Computed values

[PET-MAD-S 1.6 (machine-learned potential)] Sn3SiGe4 in P-43m: cell volume (8 atoms) = 214.8 Å³
[DFT-PBEsol] LaYGa2O6 in #225: cell volume (40 atoms) = 449.5 Å³, volume per atom = 11.24 Å³
[MS-PBEl] HfZr2Ga3Al6 in #69 (remark: doubtful: the cell isn't fully relaxed): cell volume = 838.6 Å³, number of formula units Z = 4, volume per atom = 17.47 Å³
[DFT-HSE06] SrLa2SnO6 in #14: cell volume = 313.8 Å³, number of atoms in the cell = 20